Simulation summary

At the r²SCAN with HSE06 band edges level, H at an interstitial site in cubic Al2Ca3Si3O12 [Ia-3d] shows a (+1/-1) level relative to the valence band maximum of 4.66 eV and a (+1/-1) level's depth below the conduction band minimum of 2.41 eV.
According to r2SCAN, Zr6RuSe2 [P-62m] has a L* (CIELAB colour) of 80, a color coordinate a* of 1, a CIELAB yellow-blue coordinate b* of 2 and a C*ab of 3.
According to r²SCAN with HSE06 band edges, an Au vacancy defect in tetragonal Au2Sr4BaO8 [I4/mmm] has a (-1/-2) level relative to the valence band maximum of 1.59 eV, a (-1/-2) level's depth below the conduction band minimum of 1.42 eV, a (-2/-3) level relative to the valence band maximum of 2.07 eV and a (-2/-3) level's depth below the conduction band minimum of 0.94 eV.
According to r2SCAN, the vacancy-Mg pair (v_{As}–Mg_{Ga}) in zinc-blende GaAs has a (+2/0) level relative to the valence band maximum of -0.06 eV, a (0/-1) level relative to the valence band maximum of 0.76 eV and a (-1/-2) level relative to the valence band maximum of 0.87 eV.
According to HSE06 with spin–orbit coupling, MgS0.875Se0.125/ZnS0.375Se0.625 on ZnS0.125Se0.875(001) has a barrier height for electrons going from MgS0.875Se0.125 to ZnS0.375Se0.625 of -0.460 eV, a barrier height for holes going from MgS0.875Se0.125 to ZnS0.375Se0.625 of -1.23 eV, a calculated band gap Eg of MgS0.875Se0.125 of 4.24 eV and a calculated band gap Eg of ZnS0.375Se0.625 of 2.55 eV.
According to r2SCAN, tetragonal Co2ZrSc [P4/mmm] has a Fermi-level density of states of 0.41 per eV per atom.
At the r²SCAN+rVV10 level, a Se dopant on an As site (next to 3 Al and 1 In) in monoclinic Al3In5As2Sb6 [Pm] (site fraction 1/4) (remark: doubtful) shows a substitution energy E_sub of 0.19 eV.
At the r2SCAN level, tetragonal SnZn2Si2As2Se [P-4m2] shows a net spin moment of 0.00 μ_B/atom.